DFT results

Y<sub>3</sub>Ru<sub>8</sub>B<sub>6</sub> [Fmmm] was studied in r²SCAN, where its distance to the convex hull equals 11 meV/atom, its cohesive energy of the solid equals 6.41 eV atom⁻¹, its DOS at E<sub>F</sub> equals 0.63 per eV per atom, its Sommerfeld constant without mass enhancement equals 25.3 mJ/(mol K²) and its mass per unit volume equals 8.32 g/cc.
Within PBEsol+DMFT, VIr<sub>3</sub> [Pm-3m] is found to have an electronic specific-heat coefficient γ of 5.336 mJ/(mol K²).
Within r²SCAN, Ba<sub>3</sub>Pd<sub>2</sub>O<sub>7</sub> [I4/mmm] is found to have a distance to the convex hull of 90 meV/atom, a cohesive energy of the solid of 4.63 eV atom⁻¹, a DOS at E<sub>F</sub> of 0.56 per eV per atom, a Sommerfeld constant without mass enhancement of 15.8 mJ/(mol K²) and a mass per unit volume of 6.96 g/cc.
In<sub>3</sub>Te<sub>2</sub>Se [I4/mmm] was studied in r²SCAN+rVV10, where its isochoric heat capacity C<sub>V</sub> at T = 50 K equals 93.0 J/(mol K), its isochoric heat capacity C<sub>V</sub> at T = 100 K equals 130.8 J/(mol K), its isochoric heat capacity C<sub>V</sub> at T = 200 K equals 144.6 J/(mol K), its isochoric heat capacity C<sub>V</sub> at T = 298 K equals 147.6 J/(mol K), its isochoric heat capacity C<sub>V</sub> at T = 600 K equals 148.8 J/(mol K) and its isochoric heat capacity C<sub>V</sub> at T = 1000 K equals 149.4 J/(mol K).
Within r²SCAN+rVV10, a-Hf<sub>0.53</sub>Zr<sub>0.47</sub>O<sub>1.634</sub>N<sub>0.244</sub> (remark: a learned potential made the glass) is found to have a S<sub>vib</sub>(300 K) of 2.37 k_B per atom and a zero-point energy of 67.8 meV/atom.
V<sub>4</sub>CNS<sub>2</sub> [P-3m1] was studied in r²SCAN, where its distance to the convex hull equals 158 meV/atom, its cohesive energy of the solid equals 5.62 eV atom⁻¹, its DOS at E<sub>F</sub> equals 0.94 per eV per atom, its Sommerfeld constant without mass enhancement equals 17.68 mJ/(mol K²) and its mass per unit volume equals 5.30 g/cc.
Within r²SCAN+U, Ba<sub>3</sub>MnTi<sub>2</sub>O<sub>9</sub> [P6<sub>3</sub>mc] is found to have an isochoric heat capacity C<sub>V</sub> at T = 50 K of 48 J/(mol K), an isochoric heat capacity C<sub>V</sub> at T = 100 K of 128 J/(mol K), an isochoric heat capacity C<sub>V</sub> at T = 200 K of 242 J/(mol K), an isochoric heat capacity C<sub>V</sub> at T = 298 K of 298 J/(mol K), an isochoric heat capacity C<sub>V</sub> at T = 600 K of 351 J/(mol K) and an isochoric heat capacity C<sub>V</sub> at T = 1000 K of 366 J/(mol K).
Within PBEsol+DMFT, TiW<sub>2</sub>N<sub>3</sub> [P6<sub>3</sub>mc] (at the lattice parameters of TiNb<sub>2</sub>N<sub>3</sub>) is found to have an electronic specific-heat coefficient γ of 8.052 mJ/(mol K²).
Within r²SCAN, IrIn6 [P4/mmm] is found to have a distance to the convex hull of 84 meV/atom, a cohesive energy of the solid of 3.16 eV atom⁻¹, a DOS at E<sub>F</sub> of 0.42 per eV per atom, a Sommerfeld constant without mass enhancement of 7.00 mJ/(mol K²), a mass per unit volume of 8.68 g/cc and a formation energy with SOC of -0.079 eV atom⁻¹.
Y<sub>6</sub>Co<sub>2</sub>Zn [Immm] was studied in r²SCAN, where its distance to the convex hull equals 20 meV/atom, its cohesive energy of the solid equals 4.08 eV atom⁻¹, its DOS at E<sub>F</sub> equals 0.78 per eV per atom, its Sommerfeld constant without mass enhancement equals 16.56 mJ/(mol K²) and its mass per unit volume equals 5.32 g/cc.
ordered Hg<sub>0.25</sub>Zn<sub>0.75</sub>O [Pmn2<sub>1</sub>] was studied in r²SCAN, where its S<sub>vib</sub> at 50 K equals 7.0 J/(mol K), its S<sub>vib</sub> at 100 K equals 17.8 J/(mol K), its S<sub>vib</sub> at 200 K equals 36.8 J/(mol K), its S<sub>vib</sub> at 298 K equals 52.0 J/(mol K), its S<sub>vib</sub> at 600 K equals 83.4 J/(mol K) and its S<sub>vib</sub> at 1000 K equals 108.0 J/(mol K).
W2RuB2 [P4/mbm] was studied in PBEsol+DMFT, where its electronic specific-heat coefficient γ equals 8.220 mJ/(mol K²).
Sr<sub>2</sub>Pt<sub>3</sub>InGe<sub>4</sub> [P-4m2] was studied in r²SCAN, where its distance to the convex hull equals 36 meV/atom, its cohesive energy of the solid equals 4.60 eV atom⁻¹, its DOS at E<sub>F</sub> equals 0.37 per eV per atom, its Sommerfeld constant without mass enhancement equals 8.6 mJ/(mol K²), its mass per unit volume equals 9.42 g/cc and its formation energy with SOC equals -0.728 eV atom⁻¹.
SrPd<sub>2</sub>Zn<sub>3</sub> [P6/mmm] was studied in r²SCAN, where its distance to the convex hull equals 0.0 meV/atom, its cohesive energy of the solid equals 2.96 eV atom⁻¹, its DOS at E<sub>F</sub> equals 0.42 per eV per atom, its Sommerfeld constant without mass enhancement equals 5.94 mJ/(mol K²) and its mass per unit volume equals 7.50 g/cc.
Within PET-MAD, harmonic, on a structure that the potential relaxed and DFT didn't, BaMo<sub>2</sub>O<sub>6</sub> [P4/m] is found to have an upper-to-lower edge frequency ratio of the lowest phonon band gap (machine-learning potential, 1 if no gap) of 1, a ZPE (MLIP) of 58.2 meV/atom and a vibrational entropy at 298 K by a learned potential of 196.2 J/(mol K).
Sc3Au2Zn4 [C2/m] was studied in r²SCAN, where its distance to the convex hull equals 2 meV/atom, its cohesive energy of the solid equals 3.34 eV atom⁻¹, its DOS at E<sub>F</sub> equals 0.47 per eV per atom, its Sommerfeld constant without mass enhancement equals 9.99 mJ/(mol K²), its mass per unit volume equals 8.30 g/cc and its formation energy with SOC equals -0.600 eV atom⁻¹.